Computed values

Compound	Space group	System	Functional	Band gap of the bands used, in HSE06 with spin-orbit coupling [eV]
CdTe2	Pbca	temperature: 600, bands: hse06, carriers: electrons, doping: 19	r²SCAN's bands fitted to HSE06's (with spin-orbit coupling)	0.94